Computed values

r2SCAN and HSE06 run on rhombohedral Mn2AlCr3Se8 (space group #166) finished: static k value = 11.0
r2SCAN+rVV10 run on monoclinic Cs6Br5Cl (space group #12) finished: ⟨V_Bader⟩(Cs) = 40.9 Å^3, ⟨V_Bader⟩(Br) = 48.3 Å^3, ⟨V_Bader⟩(Cl) = 41.0 Å^3